{"formula": "Sc2Al2Ge2C", "sg": "I4/mmm", "xc": "HSE06", "calculated bandgap [eV]": 0.00}
{"formula": "tetragonal La3Ni2S6", "sg": "I4/mmm, tetragonal", "case": "(001)-plane biaxial strain: -1.2%", "xc": "rMS-RPBEl", "calculated bandgap [eV]": 0.00}